DFT results

Task: estimate the r²SCAN result for cubic LaYRhZn (space group F$\bar{4}$3m, no. 216).
Answer: reflection dip wavelength λ$_{dip}$ 580 nm and R$_{min}$ at the reflectivity dip 35 %